First-principles data

Task: estimate the r2SCAN+rVV10 result for Sr2Ag4Nb3O10 (space group Cmmm, orthorhombic).
Answer: unit-cell volume (Z = 2) 542.6 Å³